Calculated properties

We ran r²SCAN with HSE06 band edges on an O vacancy (V<sub>O</sub>) in H<sub>6</sub>K<sub>2</sub>O<sub>6</sub>Pb [R-3, #148] (chemical potential limit: equilibrium with host decomposition phases) (remark: further charges may be stable) and found that its formation energy with the Fermi level at midgap is 0.77 eV.